First-principles data

| Crystal | Space group | Functional | Result |
|---|---|---|---|
| AlPSSe3 | P1 | r2SCAN-L | unit-cell volume 153.3 Å³; number of atoms in the cell 6 |
| HfTa2Mo | P4/mmm | N12 | volume of the conventional unit cell (4 atoms) 71.75 Å³ |
| Na2SnZrTe4 | P2/m | PET-OMAD-S (machine-learned potential) | unit cell volume 237.6 Å³; number of formula units Z 1 |
| Al2 La8 S3 Sb2 Se1 | C2/m, monoclinic | r2SCAN | unit-cell volume (32 atoms) 968.3 Å³; volume per atom 30.26 Å³ |
| In3Al3S2Te4 | Cm | rev-vdW-DF2 | unit cell volume (Z = 2) 745.1 Å³ |
| B2 Ba3 O12 Ti3 | P-62m, hexagonal | HSE06 | volume of the unit cell (Z = 1) 253.8 Å³ |
| CaVO2 | C2/m | PBEsol | unit cell volume (Z = 2) 88.53 Å³; volume per atom 11.07 Å³ |
| SrC4O4 | I41/amd | PBEsol | volume of the unit cell (Z = 4) 541.5 Å³ |
| Ba4 Ge4 Li1 Zn3 | I-42m, tetragonal | BEEF-vdW | volume of the conventional unit cell (24 atoms) 663.6 Å³ |
| wurtzite AlAs | P63mc | PBE+D3(BJ) | volume of the unit cell (4 atoms) 91.29 Å³ |
| C1 Mg1 N2 | R-3m, rhombohedral | PBE0 | unit cell volume (hexagonal axes) 130.9 Å³; number of atoms in the cell 12 |
| Ge2 O8 Si1 Sn1 | P-1, triclinic | rigid-ion Morse (force field) | volume of the unit cell 116.7 Å³; number of formula units Z 1; volume per atom 9.726 Å³ |
| C1 N1 Nb2 | P4/mmm, tetragonal | PET-OMAD-S (machine-learned potential) | volume of the unit cell (Z = 1) 43.00 Å³; volume per atom 10.75 Å³ |
| Au1 Na2 Sb1 | R3m, rhombohedral | r2SCAN+rVV10 | unit cell volume (hexagonal axes, Z = 3) 285.6 Å³; volume per atom 23.80 Å³ |
| Ga1 P1 Si1 | R3m, rhombohedral | PET-OMAD-S (machine-learned potential) | unit cell volume (hexagonal axes, 18 atoms) 361.1 Å³ |
| CdUF6 | P-6 | r2SCAN | unit cell volume 112.9 Å³; number of atoms in the cell 8 |